Calculations on MgHgSe2 (Pmn21) with LDA yield a unit-cell volume of 195.0 Å³, a number of formula units Z of 2 and a volume per atom of 24.37 Å³.
With GGA-PBEsol, we obtain for orthorhombic In4AlGaP2Bi4 (C222, no. 21) a unit cell volume of 752.8 Å³ and a number of formula units Z of 2.
With r²SCAN, we obtain for monoclinic Cd3ZnS2Te2 (Cm, no. 8) a volume of the unit cell of 450.9 Å³ and a number of formula units Z of 2.
Calculations on cubic HoAs (Fm-3m, no. 225) with GGA-PBE yield a unit-cell volume of 194.0 Å³ and a number of formula units Z of 4.
With HSE, we obtain for tetragonal AlCs2HF4 (P4/mmm, no. 123) a conventional cell volume (8 atoms) of 168.2 Å³.
With r²SCAN, we obtain for Li3As (Pm-3n) a unit cell volume (Z = 2) of 116.6 Å³ and a volume per atom of 14.57 Å³.
Calculations on hexagonal CdNaC12 (P6/mmm, no. 191) with PET-OMAD-S (machine-learned potential) yield a cell volume V of 187.9 Å³ and a number of atoms in the cell of 14.
Calculations on monoclinic Au2AsPO8 (C2, no. 5) with r²SCAN+D3(BJ) yield a unit-cell volume of 339.8 Å³ and a number of atoms in the cell of 24.
Calculations on trigonal GaIn5Sb6 (P3m1, no. 156) with GGA-PBEsol yield a unit cell volume (Z = 1) of 399.6 Å³ and a volume per atom of 33.30 Å³.
Calculations on trigonal HgCdS2 (P3m1, no. 156) with GGA-PBEsol yield a conventional cell volume of 201.1 Å³ and a number of formula units Z of 2.
With GGA-PBEsol, we obtain for CdSnSb2 (I-42d) a cell volume (16 atoms) of 547.7 Å³ and a volume per atom of 34.23 Å³.
With r²SCAN, we obtain for tetragonal NaTe (I4/mcm, no. 140) a conventional cell volume of 937.3 Å³ and a number of atoms in the cell of 32.
With r²SCAN, we obtain for Ni4Co3MnO8 (R-3m) a unit cell volume (hexagonal axes, Z = 3) of 449.8 Å³.
With r²SCAN+rVV10, we obtain for RbSb3Se5 (P21/c) a unit-cell volume (Z = 4) of 1082 Å³.
With GGA-PBEsol, we obtain for Ti2NbIn (Fm-3m) a unit cell volume (16 atoms) of 278.9 Å³.
With GGA-PBEsol, we obtain for rhombohedral CdB2HfO6 (R-3, no. 148) a cell volume V (hexagonal axes, Z = 3) of 324.9 Å³.
With MACE-MPA-0 (machine-learned potential), we obtain for hexagonal NbTa5Te6 (P-62m, no. 189) (remark: doubtful: it relaxed to a cell whose proportions differ from the given one's by over 8%) a volume of the conventional unit cell of 247.3 Å³ and a number of formula units Z of 1.
Calculations on Zr3Co6P5 (Pmmn) with r²SCAN yield a volume of the conventional unit cell of 361.2 Å³, a number of atoms in the cell of 28 and a volume per atom of 12.90 Å³.
With GGA-PBEsol, we obtain for rhombohedral ordered Al0.5In1.5S3 (R3, no. 146) a conventional cell volume (hexagonal axes, 30 atoms) of 618.8 Å³ and a volume per atom of 20.63 Å³.
With vdW-DF-C09, we obtain for Mg3VO4 (Pm-3m) a cell volume of 76.53 Å³ and a number of atoms in the cell of 8.
With GGA-PBEsol, we obtain for tetragonal TiZrPb2O6 (I4/m, no. 87) a volume of the unit cell (20 atoms) of 259.6 Å³.
With GGA-PBEsol, we obtain for rhombohedral FeLaO3 (R-3c, no. 167) a unit cell volume (hexagonal axes, 30 atoms) of 335.8 Å³.
With GGA-PBEsol, we obtain for monoclinic CrMo2Hf (P2/m, no. 10) a cell volume V of 61.70 Å³ and a number of formula units Z of 1.
Calculations on trigonal ordered PtSe1.75S0.25 (P3m1, no. 156) with rVV10 yield a volume of the conventional unit cell (12 atoms) of 257.7 Å³ and a volume per atom of 21.48 Å³.
Calculations on trigonal AlCu2ScO4 (P-3m1, no. 164) with WC yield a volume of the unit cell of 90.49 Å³, a number of atoms in the cell of 8 and a volume per atom of 11.31 Å³.
Calculations on trirutile Li2GeF6 with r²SCAN+rVV10 yield a volume of the unit cell of 178.6 Å³ and a number of formula units Z of 2.
With r²SCAN, we obtain for tetragonal Al4Cu9Sr (I4/mcm, no. 140) a unit cell volume of 807.0 Å³ and a number of formula units Z of 4.
Calculations on cubic VTi6CaN8 (Fm-3m, no. 225) with r²SCAN yield a unit-cell volume (64 atoms) of 627.8 Å³.
With MACE-MPA-0 (machine-learned potential), we obtain for tetragonal AuV (P4/nmm, no. 129) a cell volume (4 atoms) of 61.88 Å³.
Calculations on Pd (Fm-3m) with PW91 yield a volume of the unit cell of 60.93 Å³ and a number of atoms in the cell of 4.
With GGA-PBEsol, we obtain for trigonal ordered In0.5Al0.5Sb (P3m1, no. 156) a volume of the unit cell of 127.4 Å³ and a number of atoms in the cell of 4.
Calculations on hexagonal WO3 (P6/mmm, no. 191) with SevenNet-0 (machine-learned potential) yield a cell volume (Z = 3) of 188.4 Å³.